First-principles data

amorphous Ge0.34Se0.31As0.26Te0.09 by r2SCAN+rVV10 (remark: a learned potential made the glass) → mean Born charge (As) -0.10 e, mean Born charge (Ge) 2.03 e, mean Born charge (Se) -1.80 e, mean Born charge (Te) -1.37 e
amorphous Se0.43As0.27Ge0.15Te0.15 by r2SCAN+rVV10 (remark: a learned potential made the glass) → mean Born charge (As) 0.94 e, mean Born charge (Ge) 2.36 e, mean Born charge (Se) -1.29 e, mean Born charge (Te) -0.48 e
amorphous Si80B20 oxynitride with 26% N by r2SCAN+rVV10 (remark: a learned potential made the glass; the cells have voids) → mean Born charge (B) 2.06 e, mean Born charge (N) -1.97 e, mean Born charge (O) -1.68 e, mean Born charge (Si) 3.17 e
amorphous Hf0.76Ti0.13Al0.11O1.94 by r2SCAN+rVV10 (remark: a learned potential made the glass) → mean Born charge (Al) 3.08 e, mean Born charge (Hf) 5.05 e, mean Born charge (O) -2.47 e, mean Born charge (Ti) 4.81 e
amorphous In18Sb6Se76 by r2SCAN+rVV10 (remark: a learned potential made the glass) → mean Born charge (In) 3.07 e, mean Born charge (Sb) 3.19 e, mean Born charge (Se) -0.98 e
amorphous Nb0.66Ti0.21Ta0.13O2.4 by r2SCAN+rVV10 (remark: a learned potential made the glass) → mean Born charge (Nb) 6.35 e, mean Born charge (O) -2.57 e, mean Born charge (Ta) 6.45 e, mean Born charge (Ti) 5.43 e
amorphous silicon yttrium oxynitride (Y/(Si+Y) = 0.29, N/(N+O) = 0.39) by r2SCAN+rVV10 (remark: a learned potential made the glass) → mean Born charge (N) -2.34 e, mean Born charge (O) -2.03 e, mean Born charge (Si) 3.19 e, mean Born charge (Y) 3.70 e
amorphous silicon zirconium lanthanum oxynitride (Si0.66Zr0.19La0.15O1.065N0.573) by r2SCAN+rVV10 (remark: a learned potential made the glass) → mean Born charge (La) 4.08 e, mean Born charge (N) -2.46 e, mean Born charge (O) -2.10 e, mean Born charge (Si) 3.30 e, mean Born charge (Zr) 4.68 e
amorphous Ta0.61Ti0.26La0.13O2.24 by r2SCAN+rVV10 (remark: a learned potential made the glass) → mean Born charge (La) 4.53 e, mean Born charge (O) -2.49 e, mean Born charge (Ta) 6.06 e, mean Born charge (Ti) 4.93 e
amorphous silicon yttrium boron oxynitride (Si0.45Y0.35B0.2O0.69N0.69) by r2SCAN+rVV10 (remark: a learned potential made the glass) → mean Born charge (B) 2.05 e, mean Born charge (N) -2.43 e, mean Born charge (O) -2.12 e, mean Born charge (Si) 3.20 e, mean Born charge (Y) 3.72 e
amorphous Ge0.4Se0.34As0.26 by r2SCAN+rVV10 (remark: a learned potential made the glass) → mean Born charge (As) -0.33 e, mean Born charge (Ge) 1.82 e, mean Born charge (Se) -1.87 e
amorphous Si53Al47 oxide by r2SCAN+rVV10 (remark: a learned potential made the glass) → mean Born charge (Al) 2.69 e, mean Born charge (O) -1.67 e, mean Born charge (Si) 3.15 e
amorphous Al65Si35 oxynitride with 50% N by r2SCAN+rVV10 (remark: a learned potential made the glass) → mean Born charge (Al) 2.73 e, mean Born charge (N) -2.30 e, mean Born charge (O) -1.98 e, mean Born charge (Si) 3.16 e
amorphous silicon lanthanum zirconium oxynitride (Si0.5La0.31Zr0.19O0.942N0.602) by r2SCAN+rVV10 (remark: a learned potential made the glass) → mean Born charge (La) 4.14 e, mean Born charge (N) -2.67 e, mean Born charge (O) -2.28 e, mean Born charge (Si) 3.23 e, mean Born charge (Zr) 4.52 e
amorphous Ta0.72Hf0.15Zr0.13O2.36 by r2SCAN+rVV10 (remark: a learned potential made the glass) → mean Born charge (Hf) 5.43 e, mean Born charge (O) -2.51 e, mean Born charge (Ta) 6.17 e, mean Born charge (Zr) 5.42 e
amorphous boron-nitrogen-hydrogen (45 at.% B, 29 at.% N and 26 at.% H, ρ = 2.031 g/cm³) by r2SCAN+rVV10 (remark: a learned potential made the glass) → mean Born charge (B) 1.31 e, mean Born charge (H) -0.05 e, mean Born charge (N) -2.01 e